Simulation summary

compound & symmetry & method & result \\
\hline
orthorhombic PdPtTi & Pnma & r2SCAN & principal EFG component Vzz at the Ti site 0.65 ×10²¹ V/m²; asymmetry parameter of the electric field gradient at Ti 0.51; unsigned quadrupole coupling constant (QCC) of Ti 3.89 MHz; frequency of the uppermost Ti NQR line 0.812 MHz; principal EFG component Vzz at the Pd site 3.85 ×10²¹ V/m²; asymmetry parameter of the electric field gradient at Pd 0.48 \\
orthorhombic CsRbSbTl & Imm2 & r2SCAN+rVV10 & principal EFG component Vzz at the Cs site 8.05 ×10²¹ V/m²; asymmetry parameter of the electric field gradient at Cs 0.15; unsigned quadrupole coupling constant (QCC) of Cs 0.668 MHz; frequency of the uppermost Cs NQR line 0.143 MHz; principal EFG component Vzz at the Rb site -1.54 ×10²¹ V/m²; asymmetry parameter of the electric field gradient at Rb 0.40 \\